| formula | symmetry | system | method | surface electron affinity [eV] |
|---|---|---|---|---|
| (001)-oriented monoclinic Cu2Al2Te3Se surface | C2 | Te-terminated, with Al beneath, from the bulk band edges | HSE06 | 3.50 |